| Formula | Space group | System | Functional | Remark | Result |
|---|---|---|---|---|---|
| rock salt lead telluride | #225 | Li_Pb defect, in the growth that favours it most | r2SCAN+rVV10 with HSE06 band edges | - | formation energy in the +1 charge state with the Fermi level at the valence band maximum 1.06 eV; formation energy in the 0 charge state with the Fermi level at the valence band maximum 0.50 eV; formation energy in the -1 charge state with the Fermi level at the valence band maximum 0.50 eV |
| CaCo2O4 | Pnma | O vacancy, site 4c at 0.08 0.25 0.57, in the growth that favours it most | r2SCAN with HSE06 band edges | - | formation energy in the +1 charge state with the Fermi level at the valence band maximum 0.50 eV; formation energy in the 0 charge state with the Fermi level at the valence band maximum 2.27 eV; formation energy in the -1 charge state with the Fermi level at the valence band maximum 4.56 eV |
| brownmillerite Sr₂In₂O₅ | #46 | Li_Sr defect, in the growth that favours it most | r2SCAN with HSE06 band edges | further charges may be stable | formation energy in the +1 charge state with the Fermi level at the valence band maximum 2.88 eV; formation energy in the 0 charge state with the Fermi level at the valence band maximum 1.94 eV; formation energy in the -1 charge state with the Fermi level at the valence band maximum 2.28 eV |
| Ba2DySbO6 | Fm-3m | Si on Sb's site, in the growth that favours it most | r2SCAN with HSE06 band edges | further charges may be stable | formation energy in the 0 charge state with the Fermi level at the valence band maximum 3.03 eV; formation energy in the -1 charge state with the Fermi level at the valence band maximum 4.45 eV |
| ilmenite TiSnO₃ | - | Hᵢ defect, in the growth that favours it most | r2SCAN+rVV10 with HSE06 band edges | further charges may be stable | formation energy in the -1 charge state with the Fermi level at the valence band maximum 2.80 eV |
| rhombohedral BaTiF₆ (barium hexafluorotitanate) | #166 | Y_Ba defect, in the growth that favours it most | r2SCAN with HSE06 band edges | further charges may be stable | formation energy in the +1 charge state with the Fermi level at the valence band maximum -3.93 eV |
| rock salt barium oxide | - | K_Ba defect, in the growth that favours it most | r2SCAN with HSE06 band edges | further charges may be stable | formation energy in the +1 charge state with the Fermi level at the valence band maximum 1.08 eV; formation energy in the 0 charge state with the Fermi level at the valence band maximum 0.65 eV; formation energy in the -1 charge state with the Fermi level at the valence band maximum 1.00 eV |
| ZrS3 | P21/m | interstitial H, in the growth that favours it most | r2SCAN+rVV10 with HSE06 band edges | - | formation energy in the +1 charge state with the Fermi level at the valence band maximum 0.32 eV; formation energy in the 0 charge state with the Fermi level at the valence band maximum 1.99 eV; formation energy in the -1 charge state with the Fermi level at the valence band maximum 2.54 eV |